First-principles data

HSE06 hybrid DFT gives monoclinic rubidium neodymium tetraphosphate (P2₁/c) (remark: 4f levels left out) a computed least direct gap of 7.47 eV. HSE06 hybrid DFT gives rhombohedral Rb₂Na₂BaBi₂ (R3̄m) a computed least direct gap of 0.77 eV, a computed band gap with spin-orbit coupling of 0.09 eV and a computed least direct gap with spin-orbit coupling of 0.23 eV.